Computed values

Compound  Symmetry  System  Functional  Remark  Result
Ru3O8  Pmna  -  PBEsol+DMFT at 600 K  -  magnetic ions' share of the states at the poorer edge of the gap by DMFT, taken as 0 if there is no gap or a wide band sets it 0.00 %
P63mc CdSe(10-10) on I4/mmm La2O2Te(101)  -  -  r2SCAN+rVV10  -  work of separation 0.81 J/m²; shortest distance across 2.21 Å; interface dipole 2.27 eV
amorphous La67Hf25Ta8 oxide  -  -  r2SCAN+rVV10  a learned potential made the glass  Cahill-Pohl minimum thermal conductivity at 300 K 0.75 W/(m K); Cahill-Pohl minimum thermal conductivity at high temperature 0.81 W/(m K); longitudinal speed of sound 4.53 km/s; transverse speed of sound 2.21 km/s
CaCu6Sb4  P-6  -  r²SCAN  -  field gradient Vzz (Ca) -0.30 ×10²¹ V/m²; field gradient's asymmetry (Ca) 0.00; quadrupole coupling size (Ca) 0.296 MHz; highest NQR line (Ca) 0.063 MHz
m-zirconium oxide  -  Nb atom occupying a Zr lattice site next to an Y atom occupying a Zr lattice site  HSE  -  binding energy (positive if they attract) (Nb_Zr(+1) + Y_Zr(0) → Nb_Zr–Y_Zr(+1)) 0.14 eV; binding energy (positive if they attract) (Nb_Zr(+1) + Y_Zr(-1) → Nb_Zr–Y_Zr(0)) 0.29 eV; binding energy (positive if they attract) (Nb_Zr(0) + Y_Zr(-1) → Nb_Zr–Y_Zr(-1)) 0.07 eV; binding energy (positive if they attract) (Nb_Zr(-1) + Y_Zr(-1) → Nb_Zr–Y_Zr(-2)) -0.12 eV
monoclinic IrSbSe  P2_1/c  -  r2SCAN shifted to the HSE06 gap  -  calculated onset above band gap 0.81 eV; onset of direct absorption at 10 per μm 2.21 eV; direct absorption at 589 nm 5.4 per μm; efficiency of an ideal solar cell 0.5 μm thick by direct absorption 12.9 %
Pbcn W2C(101) on F-43m TbNiSb(110)  -  -  r2SCAN+rVV10 with HSE06 band edges  this method failed a lab check: a barrier's change between two metals on one substrate; 4f levels left out  electron barrier 0.22 eV; hole barrier 0.23 eV
Ca2Cu3Ga6  P-62m  -  r²SCAN  -  bulk modulus 74 GPa
rhombohedral AgNb4S8  R3m  -  r2SCAN+rVV10  -  magnetisation 0.088 T; spin polarisation at Fermi level -39 %
monoclinic C6H10Br2Cl2CuN8  P2_1/c  -  r2SCAN+rVV10  -  electron mass (along c) 3.0 m_e; electron mass (along b) 5.4 m_e
anti-ThCr2Si2-type La2BiO2  -  B atom occupying an O lattice site, 10% B substitution  HSE12s  -  density of states within about 0.4 eV of the Fermi level 0.163 states/eV per atom
triclinic bismuth tantalate  -  -  r²SCAN  -  formation energy -2.4 eV/atom